First-principles data

We ran r2SCAN on MoPtNi2 (I4/mmm) and found that its formation energy is -0.11 eV per atom.
When Ag2Al2STeSe2 (C2) (+1% biaxial strain in the (001) plane) is calculated with PET-OMAD-S (machine-learned potential), the energy relative to the unstrained cell is 1.026 meV/atom and the mean in-plane stress, positive in tension is 0.680 GPa.
When CsRb2MgBr5 (Immm) (+1.5% biaxial strain in the (100) plane) is calculated with HSE06, the calculated smallest direct gap is 4.967 eV.
When Sc2CuS (Cmcm) is calculated with r2SCAN, the shear modulus is 51 GPa and the Young's modulus is 130 GPa.
We ran HSE06+D3(BJ) on C12H16CdN2O8 (C2/m) (at 6 GPa) and found that its electron effective mass is 1.46 electron masses.
We ran PBEsol on a substitutional vanadium impurity at the chromium site in CrN (chromium nitride) (I4/mmm) (1 in 16) and found that its density of states within about 0.4 eV of the Fermi level is 0.719 states/eV per atom, its spin polarisation near the Fermi level is 4.76 %, its net spin moment of the cell is 2.733 μB and its largest spin moment on one atom is 1.979 μB.
We ran HSE06 on AgGa2PSe2 (I-4m2) (-0.5% biaxial strain in the (001) plane) and found that its calculated band gap is 1.34 eV.
When Sm3GaC (Pm-3m) is calculated with r2SCAN, the colour CIELAB (L*) is 75, the colour CIELAB (a*) is 4, the colour CIELAB (b*) is -5 and the colour CIELAB (C*) is 6.
We ran r2SCAN on Tm2Ni12P7 (P-6) and found that its permittivity at 633 nm (ε1) is -0.17 and its permittivity at 633 nm (ε2) is 14.
When Sr2Zn4AlSn3 (P-4m2) is calculated with r2SCAN, the interband ε2 (3 eV) is 21 and the interband ε2 (5 eV) is 4.9.
We ran r2SCAN on Y6AgS4 (Cmcm) and found that its plasma frequency is 2.61 eV, its rms Fermi velocity is 3.48 ×10⁵ m/s, its resistivity times mean free path is 28.0 ×10⁻¹⁶ Ω m², its lowest plasma frequency is 1.88 eV, its highest plasma frequency is 3.06 eV and its resistivity times mean free path along best axis is 20.9 ×10⁻¹⁶ Ω m².
When ordered Mg0.2Cd0.8O (I4/m) is calculated with r2SCAN, the highest polar longitudinal frequency is 520 cm-1.
When SrGa2P2 (R-3m) is calculated with r²SCAN + SOC (remark: The undoped crystal's own electrons and holes change the coefficient by 10 μV/K or more up to 10¹⁸ per cm³ at 600 K and up to 10¹⁹ at 900 K, and the second set's often at heavier doping and lower temperature too. Those values hang on the gap, and on giving electrons and holes the same relaxation time. r2SCAN usually makes a gap too narrow. HSE06 gives these bands a gap of 0.56 eV), the undoped carriers of each sign (300 K) is 3e+16 per cm³, the undoped carriers of each sign (600 K) is 1.6e+18 per cm³ and the undoped carriers of each sign (900 K) is 7.7e+18 per cm³.
When Ge5C (I-4m2) is calculated with r2SCAN, the density of states within about 0.2 eV of the Fermi level is 0.065 states/eV per atom.
We ran r²SCAN+rVV10 on the trigonal HfS2(0001)/cubic ZrO2(111) interface and found that its work of separation is 0.437 J/m², its shortest distance across is 3.28 Å and its interface dipole is -0.577 eV.
When RbAlSi (P4/nmm) is calculated with r2SCAN, the plasma frequency is 2.05 eV, the rms Fermi velocity is 5.31 ×10⁵ m/s, the resistivity times mean free path is 68.6 ×10⁻¹⁶ Ω m², the lowest plasma frequency is 0.14 eV, the highest plasma frequency is 2.51 eV and the resistivity times mean free path along best axis is 45.8 ×10⁻¹⁶ Ω m².
When NiPtAu2 (P4mm) is calculated with r2SCAN, the field gradient Vzz (Ni) is 4.18 ×10²¹ V/m², the field gradient's asymmetry (Ni) is 0.00, the quadrupole coupling size (Ni) is 16.4 MHz and the highest NQR line (Ni) is 8.18 MHz.
When MoSTe (Cm) (-3% uniaxial strain along [010]) is calculated with DD-r²SCANH, the calculated smallest direct gap is 1.648 eV.
We ran r2SCAN on Zr2Rh3Cu (P-3m1) and found that its mean Bader basin volume (Zr) is 12.4 Å³, its mean Bader basin volume (Rh) is 19.1 Å³ and its mean Bader basin volume (Cu) is 13.2 Å³.
When the (100) face of BiScO4 (Cmmm) (O-terminated, with BiScO2 beneath) is calculated with r2SCAN, the work function is 7.38 eV.
We ran rev-vdW-DF2 on a sheet of TlCdFBr2 (P21/m) (2 layers) and found that its surface electron affinity is 3.65 eV.
We ran r2SCAN on La5Ag3 (P4/mmm) and found that its elastic constant (C11) is 62.8 GPa, its elastic constant (C12) is 27.2 GPa, its elastic constant (C13) is 28.2 GPa, its elastic constant (C33) is 53.8 GPa, its elastic constant (C44) is 24.8 GPa and its elastic constant (C66) is 19.6 GPa.
We ran HSE06 on CaMg (Cmmm) and found that its density of states within about 0.4 eV of the Fermi level is 0.675 states/eV per atom.
We ran r2SCAN on Ti2MoAl2 (C2/m) and found that its interband ε2 (0.5 eV) is 60, its interband ε2 (0.75 eV) is 63, its interband ε2 (1 eV) is 53, its interband ε2 (1.25 eV) is 39, its interband ε2 (1.5 eV) is 32 and its interband ε2 (2 eV) is 26.